According to Boltzmann equation in r2SCAN+rVV10, Cs4GeSe4 [P-43n] (temperature: 300) has an orientation-averaged phonon thermal conductivity at 300 K from r²SCAN Boltzmann transport calculations of 0.42 W/(m·K), a 300 K lattice thermal conductivity (LTC) in the lowest-κ direction from r2SCAN Boltzmann transport calculations of 0.42 W/(m·K), a lattice thermal conductivity anisotropy ratio κ_max/κ_min at 300 K (BTE, r2SCAN) of 1.00, a mean fractional phonon linewidth ⟨Γ/ω⟩ at T = 300 K from vdW-corrected r²SCAN of 5.3 % and a coherence fraction κ_C/(κ_P + κ_C) at 300 K in vdW-corrected r2SCAN of 43 %.